[r2SCAN+rVV10] cubic CoSi2 (111) grown on tetragonal CaMoO4 (112): shortest distance across = 1.70 Å, interface dipole = 1.03 eV